DFT results

wurtzite ZnO [P63mc]
functional: LDA
calculated band gap: 0.81 eV
measured: band gap = 3.2 eV (bulk)

Mg3Sb2 [P-3m1], -1.5% uniaxial strain along [11-20]
functional: HSE06@PBE
calculated smallest direct gap: 1.810 eV

ZrCoAs [Pnma, no. 62]
functional: r²SCAN
density: 8.29 g/cm³
energy above competing phases: 35 meV/atom
cohesive energy: 5.28 eV/atom
states at Fermi level: 0.16 per eV per atom

EuPd₂Cd₂ [I4/mmm, no. 139]
functional: r²SCAN
volume: 22.0 Å³/atom

CrVO3(OH) [P21]
functional: r²SCAN+U+rVV10
volume: 8.7 Å³/atom

Ba₂NCl [R3̄m, no. 166]
functional: r²SCAN
electronic permittivity: 4.73

MgTiPd₂ [Fm3̄m, no. 225]
functional: r²SCAN
density: 7.57 g/cm³
energy above competing phases: 28 meV/atom
cohesive energy: 4.26 eV/atom
states at Fermi level: 0.75 per eV per atom

CsPbBr3 [Cmcm]
functional: r²SCAN+rVV10
density: 5.17 g/cm³
energy above competing phases: 10 meV/atom
cohesive energy: 3.15 eV/atom
measured: CsPbBr3 (orthorhombic, Pnma): density = 4.87 g/cm³ (300 K)

In₆As₅N [P31m, no. 157], gallium substitutional on indium (GaIn) (site 2 of 3), substituted fraction x = 1/18
functional: GGA-PBEsol
calculated gap between filled and empty levels: 0.000 eV

La₁₀Ru₄I₅ [Pm, no. 6]
functional: r²SCAN+rVV10
density: 6.24 g/cm³
cohesive energy: 4.87 eV/atom
states at Fermi level: 0.552 per eV per atom

Mg₂AlTaO₆ [R3, no. 146]
functional: GGA-PBE
density: 5.66 g/cm³
energy above competing phases: 47 meV/atom
cohesive energy: 6.16 eV/atom

KBiF₄ [P4/mmm, no. 123]
functional: r²SCAN+rVV10
remark: without LO-TO splitting
highest zone-center phonon frequency: 376 cm-1